DFT results

Be₂Te₇Cl₆ [Pnnm], S_Cl center, Wyck. 8h, x/a = 0.14, y/b = 0.15, z/c = 0.15 | r2SCAN+rVV10 with HSE06 band edges | number of unpaired electrons (q = +1): 0.00 | number of unpaired electrons (q = 0): 1 | number of unpaired electrons (q = -1): 0.00